DFT results

| crystal | space group | method | remark | result |
|---|---|---|---|---|
| ordered Sc0.25Ga0.75N | Cm, No. 8 | DFT-r2SCAN | - | bulk over shear modulus 2.23; longitudinal sound speed 7.32 km/s; transverse sound speed 3.88 km/s; mean sound speed 4.33 km/s; Debye temperature 562 K; minimum lattice thermal conductivity 1.6 W/(m K) |
| BiMnO6Sb | P-31c, No. 163 | r2SCAN+SOC | - | magnetic anisotropy constant 0.035 MJ/m³; magnetic anisotropy energy 0.025 meV per magnetic atom |
| Hf6Ru7Ga16 | Fm-3m | DFT-r2SCAN | has imaginary modes | most imaginary phonon frequency -47 cm-1; highest phonon frequency 276 cm-1 |
| BiO6PtSb | P-31c, No. 163 | r2SCAN+SOC | - | undoped Seebeck coefficient (900 K) -396 μV/K |
| Cr3Ni | Pm-3n, No. 223 | DFT-r2SCAN | - | magnetic moment 0.0 μB/atom |
| antiperovskite Sc3AlC | Pm-3m | DFT-r2SCAN | - | shear modulus 90.4 GPa; Young's modulus 211 GPa; Poisson ratio 0.17; density 3.16 g/cm³; hydrostatic bulk modulus 106 GPa; universal anisotropy index 0.01 |
| Cr(110) in contact with ZrO2-terminated cubic perovskite-structured BaZrO3(001) | - | r2SCAN+rVV10 with HSE06 band edges | - | electron barrier 0.924 eV |
| HNaRb2Te | P4/mmm, No. 123 | DFT-PBEsol | - | lowest optical phonon at the zone centre (negative if imaginary) -48.63 cm⁻¹; mean electronic relative permittivity 4.376; long-wavelength refractive index (mean over directions) 2.092 |